Computed values

Task: estimate the r2SCAN result for Li₁₂As₂BiP (Imm2) (-3.6% uniaxial strain along [010]).
Answer: longest Bi bond length in the first coordination shell 2.923 angstrom and ⟨ε_⊥⟩ 0.088 %